DFT results

WMoS4 (No. 38), p-type carriers
functional: HSE06 with spin–orbit coupling
maximum power factor divided by relaxation time at 300 K: 4.0 ×10¹⁰ W/(m K² s)
maximum power factor divided by relaxation time at 600 K: 14 ×10¹⁰ W/(m K² s)
maximum power factor divided by relaxation time at 900 K: 27 ×10¹⁰ W/(m K² s)

Y3In3HfSe8 (No. 166), electrons in the conduction band
functional: HSE06 with spin–orbit coupling
maximum power factor divided by relaxation time at 300 K: 6.1 ×10¹⁰ W/(m K² s)
maximum power factor divided by relaxation time at 600 K: 13 ×10¹⁰ W/(m K² s)
maximum power factor divided by relaxation time at 900 K: 19 ×10¹⁰ W/(m K² s)

Mg6Se5S (No. 12), p-type carriers
functional: r2SCAN with spin–orbit coupling
maximum power factor divided by relaxation time at 300 K: 12 ×10¹⁰ W/(m K² s)
maximum power factor divided by relaxation time at 600 K: 34 ×10¹⁰ W/(m K² s)
maximum power factor divided by relaxation time at 900 K: 54 ×10¹⁰ W/(m K² s)

Mg(HSeO3)2 (magnesium hydrogen selenite) (No. 14), p-type carriers
functional: HSE06 with spin–orbit coupling
remark: The holes are so heavy that they may hop rather than move in bands, which the calculation assumes
maximum power factor divided by relaxation time at 300 K: 9.8 ×10¹⁰ W/(m K² s)
maximum power factor divided by relaxation time at 600 K: 9.1 ×10¹⁰ W/(m K² s)
maximum power factor divided by relaxation time at 900 K: 7.7 ×10¹⁰ W/(m K² s)

CdSb2 (No. 98), p-type carriers
functional: r2SCAN with spin–orbit coupling
remark: The undoped crystal's own electrons and holes change the coefficient by 10 μV/K or more up to 10¹⁸ per cm³ at 300 K, up to 10¹⁹ at 600 K and up to 10²⁰ at 900 K, and the second set's often at heavier doping and lower temperature too. Those values, of which some even have their sign reversed, hang on the gap, and on giving electrons and holes the same relaxation time. r2SCAN usually makes a gap too narrow. HSE06 gives these bands a gap of 0.34 eV
maximum power factor divided by relaxation time at 300 K: 25 ×10¹⁰ W/(m K² s)
maximum power factor divided by relaxation time at 600 K: 60 ×10¹⁰ W/(m K² s)
maximum power factor divided by relaxation time at 900 K: 78 ×10¹⁰ W/(m K² s)

TiGeO4 (No. 119), electrons in the conduction band
functional: r2SCAN with spin–orbit coupling
maximum power factor divided by relaxation time at 300 K: 12 ×10¹⁰ W/(m K² s)
maximum power factor divided by relaxation time at 600 K: 23 ×10¹⁰ W/(m K² s)
maximum power factor divided by relaxation time at 900 K: 33 ×10¹⁰ W/(m K² s)

KNbF6 (P42/mcm), electrons
functional: r2SCAN with spin–orbit coupling
remark: The electrons are so heavy that they may hop rather than move in bands, which the calculation assumes
maximum power factor divided by relaxation time at 300 K: 2.4 ×10¹⁰ W/(m K² s)
maximum power factor divided by relaxation time at 600 K: 1.5 ×10¹⁰ W/(m K² s)
maximum power factor divided by relaxation time at 900 K: 1.0 ×10¹⁰ W/(m K² s)

BaSrMgAs2 (No. 36), electrons in the conduction band
functional: HSE06 with spin–orbit coupling
maximum power factor divided by relaxation time at 300 K: 3.9 ×10¹⁰ W/(m K² s)
maximum power factor divided by relaxation time at 600 K: 14 ×10¹⁰ W/(m K² s)
maximum power factor divided by relaxation time at 900 K: 27 ×10¹⁰ W/(m K² s)